Simulation summary

With ensemble Monte Carlo (on r2SCAN's valleys corrected by HSE06), we obtain for sulvanite-type Cu3VSe4 an electron drift velocity reduction from E_peak to 2E_peak of 6 %, a maximum of the electron velocity–field curve of 0.18 10⁷ cm/s, an electric field to reach 90% of the maximum electron drift velocity of 140 kV/cm, a Monte Carlo electron mobility along the field of 23 cm²/Vs, an average carrier energy for electrons under a 20 kV/cm applied field of 0.046 eV and a mean electron velocity over the first 50 nm of travel (E = 20 kV/cm) of 0.04 10⁷ cm/s.